Crystal, Space group, Case, Method, Remark, Result
AlIn2Ga2As5, Cm, -, DFT (r2SCAN), -, me* 0.05 m₀
SrHPO₃·H₂O, #14, -, hybrid DFT (HSE06), -, calculated band gap 7.65 eV
Pr2ThS5, Pnma, at 300 K, DFT (r2SCAN), -, phonon frequency below which 50% of the heat is carried 40 cm-1; phonon frequency below which 90% of the heat is carried 98 cm-1
cubic Laves phase ScNi₂ (111) surface, -, "outermost layer a half layer of Sc, subsurface Ni and, on the other side, outermost layer a half layer of Sc, subsurface 3 Ni", DFT (r2SCAN), -, mean surface excess energy per unit area 2.10 J/m²; mean surface stress (fxx + fyy)/2 (tension positive) 1.8 N/m
Fr₄OCl₂, #139, "N_O center, substitution level 1/5", DFT (r2SCAN), "doubtful: the moment doesn't fit the electron count, so bands are partly filled on this k-mesh", net μ_spin per cell 1.25 Bohr magnetons; maximum atom-resolved spin moment 1.175 Bohr magnetons
LaPt₂In₂ intermetallic, #139, -, DFT (r2SCAN), -, n(La 5d) per atom summed over filled states 1.9; DOS-weighted average of E − EF over occupied La 5d states -2.61 eV; n(La 4f) per atom summed over filled states 0.2; DOS-weighted average of E − EF over occupied La 4f states -1.95 eV; n(Pt 5d) per atom summed over filled states 9.0; DOS-weighted average of E − EF over occupied Pt 5d states -3.32 eV
wurtzite-derived Zn₂PN₃, -, -, DFT-PBEsol, -, average high-frequency dielectric constant 5.462; orientationally averaged refractive index in the long-wavelength limit 2.337
BaLa2Ni3Sn6, Cmcm, "(010) surface, slab: large", DFT (r2SCAN), -, ΔE_H* (r2SCAN) -0.48 eV; r2SCAN-calculated adsorption energy E_ads for CO -2.29 eV; ΔE(H*) − ΔE(CO*) computed with r2SCAN 1.80 eV